Calculations on the 99Ru Mössbauer resonance in L21 SnHfRu2 with DFT-r2SCAN yield a Ru IS vs. Ru metal of -0.56 mm/s and an eQV_zz(Ru) of 0.00 mm/s.
Calculations on the 99Ru Mössbauer resonance in Pt2Rh5Ru (space group I4/mmm) with DFT-r2SCAN yield a Ru IS vs. Ru metal of -0.05 mm/s, an eQV_zz(Ru) of -0.10 mm/s, a principal EFG component Vzz at the Ru site of -1.24 ×10²¹ V/m² and a Ru-site field-gradient asymmetry parameter of 0.00.
Calculations on the 99Ru Mössbauer resonance in RuAgO3 (space group R-3) with DFT-r2SCAN yield a Ru IS vs. Ru metal of -0.04 mm/s, an eQV_zz(Ru) of 0.46 mm/s, a principal EFG component Vzz at the Ru site of 5.96 ×10²¹ V/m² and a Ru-site field-gradient asymmetry parameter of 0.00.
Calculations on the 99Ru Mössbauer spectrum of RuIr6Zn (space group P4/mmm) with DFT-r2SCAN yield a Ru IS vs. Ru metal of -0.16 mm/s, an eQV_zz(Ru) of -0.06 mm/s, a principal EFG component Vzz at the Ru site of -0.84 ×10²¹ V/m² and a Ru-site field-gradient asymmetry parameter of 0.00.
With DFT-r2SCAN, we obtain for the 99Ru Mössbauer resonance in ZnPdRu2Sc4 (space group R-3m) a Ru IS vs. Ru metal of 0.06 mm/s, an eQV_zz(Ru) of -0.10 mm/s, a principal EFG component Vzz at the Ru site of -1.32 ×10²¹ V/m² and a Ru-site field-gradient asymmetry parameter of 0.00.
With DFT-r2SCAN, we obtain for the 99Ru Mössbauer resonance in IrRuTi2 (space group P4/mmm) a Ru IS vs. Ru metal of 0.00 mm/s, an eQV_zz(Ru) of 0.04 mm/s, a principal EFG component Vzz at the Ru site of 0.56 ×10²¹ V/m² and a Ru-site field-gradient asymmetry parameter of 0.00.
Calculations on the 99Ru Mössbauer spectrum of Mg8RuIn2 (space group Immm) with DFT-r2SCAN yield a Ru IS vs. Ru metal of -0.43 mm/s, an eQV_zz(Ru) of -0.37 mm/s, a principal EFG component Vzz at the Ru site of -4.71 ×10²¹ V/m² and a Ru-site field-gradient asymmetry parameter of 0.26.